We ran r2SCAN+rVV10 on SnIrTe4 (space group C2/m) and found that its energy of exfoliation is 27.6 meV/Å^2, its exfoliation energy per atom is 136 meV per atom, its interlayer binding energy without relaxation of the isolated layer is 35.8 meV/Å^2, its exfoliation energy E_exf referenced to a more stable stacking sequence is 30.9 meV/Å^2 and its single-layer electronic density of states at the Fermi energy is 0.35 per eV per atom.